Simulation summary

HSE06 predicts that Ga4NSb3 (Pmm2, no. 25) has a unit cell volume (8 atoms) of 188.0 Å³ and a volume per atom of 23.50 Å³.
r²SCAN gives Sr16Hf7PoO32 (P2/m, no. 10) a unit cell volume of 865.8 Å³ and a number of formula units Z of 1.
r²SCAN predicts that Cs2HfI6 (Fm-3m) has a unit cell volume of 1645 Å³, a number of atoms in the cell of 36 and a volume per atom of 45.68 Å³.
r²SCAN predicts that Bi2Ga2Al2O9 (Pbam) has a unit cell volume (Z = 2) of 371.7 Å³.
r²SCAN gives Pb2BeSi2O7 (C2/c, no. 15) a unit cell volume (Z = 4) of 612.5 Å³.
r²SCAN+rVV10 gives AgHgOBr (P21/c) a unit cell volume (Z = 4) of 334.6 Å³.
r²SCAN+U gives Ni15O16 (I4/mmm, no. 139) a unit cell volume of 577.2 Å³, a number of formula units Z of 2 and a volume per atom of 9.310 Å³.
r²SCAN+rVV10 gives ReNbB2 (Amm2, no. 38) a unit cell volume (Z = 2) of 84.21 Å³ and a volume per atom of 10.53 Å³.
PBE+D3(BJ) gives TaMoS4 (Pm, no. 6) a unit cell volume of 106.6 Å³ and a number of atoms in the cell of 6.
GGA-PBEsol predicts that Pd2CuZn (Fm-3m) has a unit cell volume of 212.5 Å³ and a number of atoms in the cell of 16.
rVV10 gives GdPt2 (Fd-3m, no. 227) a unit cell volume (24 atoms) of 474.0 Å³.
GGA-PBEsol predicts that Mn2Pt3Ni2 (Cm) has a unit cell volume (14 atoms) of 185.3 Å³.